DFT results

According to HSE06 hybrid DFT, Al2B3As3Sb2 in Imm2 has a cell volume V (20 atoms) of 380.3 Å³.
At the DFT (PBEsol) level, GaAl4As3Sb2 in R3m shows a cell volume V (hexagonal axes, 30 atoms) of 755.4 Å³ and a volume per atom of 25.18 Å³.
At the DFT (PBEsol) level, CoPd in R-3m shows a cell volume V (hexagonal axes) of 76.84 Å³, a number of formula units Z of 3 and a volume per atom of 12.81 Å³.
According to r²SCAN+D4, LaZn3As3 in Pnma has a cell volume V (28 atoms) of 590.8 Å³.
According to PET-OMAD-S (machine-learned potential), PbCd2SeTe2 in Cm has a cell volume V (Z = 2) of 423.8 Å³ and a volume per atom of 35.32 Å³.
At the r2SCAN meta-GGA level, monoclinic InGaO3 in C2/m shows a cell volume V (20 atoms) of 246.8 Å³ and a volume per atom of 12.34 Å³.
At the MACE-MPA-0 (machine-learned potential) level, CrNi2Ga in Pm-3m (remark: not the ground state) shows a cell volume V (Z = 4) of 198.2 Å³ and a volume per atom of 12.38 Å³.
At the r²SCAN+SOC level, InGa3P3Bi in R3m shows a cell volume V (hexagonal axes, 24 atoms) of 584.2 Å³ and a volume per atom of 24.34 Å³.
According to r²SCAN+rVV10, palmierite-type tristrontium phosphate has a cell volume V (hexagonal axes) of 491.8 Å³ and a number of atoms in the cell of 39.
At the r2SCAN meta-GGA level, Na2Mg2O3 in P2_1/c shows a cell volume V (Z = 2) of 179.8 Å³ and a volume per atom of 12.84 Å³.
At the SG4 level, magnesium aluminium oxide spinel shows a cell volume V of 530.5 Å³ and a number of formula units Z of 8.
At the DFT-LDA level, Zr2SnGeO8 in I-42m shows a cell volume V of 254.3 Å³, a number of formula units Z of 2 and a volume per atom of 10.60 Å³.
According to DFT (PBE), SiMo in Pm-3m has a cell volume V (Z = 1) of 28.28 Å³.
According to r2SCAN meta-GGA, IrPd3 in I4/mmm has a cell volume V of 117.1 Å³ and a number of formula units Z of 2.
According to DFT-LDA, rutile tin(IV) oxide in P4_2/mnm has a cell volume V (Z = 2) of 73.14 Å³.
At the PET-MAD-S 1.6 (machine-learned potential) level, germanium carbide (GeC) in R3m shows a cell volume V (hexagonal axes, Z = 27) of 643.7 Å³.
At the r2SCAN meta-GGA level, Ba2Sr2NiFeMo2O12 in R-3m shows a cell volume V (hexagonal axes) of 758.4 Å³, a number of formula units Z of 3 and a volume per atom of 12.64 Å³.
At the vdW-DF-cx level, germanium monoarsenide (GeAs) in P-6m2 shows a cell volume V of 188.3 Å³ and a number of atoms in the cell of 8.
At the r2SCAN meta-GGA level, TlBiW2O6 in Pmm2 shows a cell volume V (10 atoms) of 132.2 Å³.
At the r2SCAN meta-GGA level, Zr2Zn2Al in P4/mbm shows a cell volume V of 181.0 Å³, a number of formula units Z of 2 and a volume per atom of 18.10 Å³.
At the r²SCAN0 level, silicon(IV) oxide (SiO2) in C222_1 shows a cell volume V (Z = 8) of 358.8 Å³.
At the PET-OMat-S (machine-learned potential) level, Na2MnSnSTe3 in Cm shows a cell volume V of 511.9 Å³ and a number of formula units Z of 2.
At the MACE-MPA-0 (machine-learned potential) level, MgHg3Se4 in Pm shows a cell volume V of 240.4 Å³, a number of atoms in the cell of 8 and a volume per atom of 30.04 Å³.
At the CHGNet 0.3.0 (machine-learned potential) level, Hf4GaO8 in F-43m shows a cell volume V of 799.0 Å³ and a number of formula units Z of 4.
At the HISS level, AlW4 in I4/m shows a cell volume V (10 atoms) of 154.5 Å³.
At the r2SCAN meta-GGA level, Ga5O7 in Pc shows a cell volume V (Z = 4) of 587.5 Å³.
At the PET-OMat-S (machine-learned potential) level, A-type scandium sesquioxide shows a cell volume V (5 atoms) of 56.36 Å³.
At the r2SCAN meta-GGA level, Heusler MgPd2In shows a cell volume V of 265.1 Å³, a number of formula units Z of 4 and a volume per atom of 16.57 Å³.
At the r2SCAN meta-GGA level, BaPbF4 in P4/mmm shows a cell volume V of 111.1 Å³ and a number of formula units Z of 1.
At the HSE06 hybrid DFT level, KCl2 in I4/mmm shows a cell volume V (Z = 4) of 424.9 Å³ and a volume per atom of 35.41 Å³.
According to r2SCAN meta-GGA, MgTiPt6 in P4/mmm has a cell volume V (8 atoms) of 120.7 Å³.
According to r2SCAN meta-GGA, Rb2CuAuI6 in I4/mmm has a cell volume V of 801.3 Å³ and a number of atoms in the cell of 20.